| compound | space group | theory | result |
|---|---|---|---|
| Ir2AgZn4 | Cmmm | SevenNet-l3i5 (machine-learned potential) | unit cell volume (14 atoms) 223.4 Å³ |
| PbSi11 | P3m1 | DFT (LDA) | unit cell volume 248.3 Å³; number of atoms in the cell 12 |
| Li2HgSnSeTe3 | Cm | hybrid DFT (HSE06) | unit cell volume (16 atoms) 496.5 Å³ |
| RuPtPdNi | Pmmm | DFT (PBEsol) | unit cell volume 53.49 Å³; number of atoms in the cell 4; volume per atom 13.37 Å³ |
| In2B2As3P | Fmm2 | DFT (r2SCAN) | unit cell volume 629.6 Å³; number of formula units Z 4 |
| Ta2WRu9 | P4/mmm | SevenNet-0 (machine-learned potential) | unit cell volume (Z = 1) 178.4 Å³ |
| W3MoN4 | Pmm2 | PET-MAD-S 1.6 (machine-learned potential) | unit cell volume 80.89 Å³; number of formula units Z 1 |
| Cu6AlGe | Pmm2 | optB88-vdW | unit cell volume (8 atoms) 101.4 Å³ |
| Rb2UBr6 | Fm-3m | DFT (PBEsol) | unit cell volume 1277 Å³; number of atoms in the cell 36 |
| Sc6Se5 | C2/m | DFT (r2SCAN) | unit cell volume (22 atoms) 467.9 Å³ |
| Li13Zn4N7 | R-3m | DFT (r2SCAN) | unit cell volume (hexagonal axes, Z = 6) 1450 Å³; volume per atom 10.07 Å³ |
| D022-TiGa3 | I4/mmm | DFT (r2SCAN) | unit cell volume 123.5 Å³; number of formula units Z 2; volume per atom 15.44 Å³ |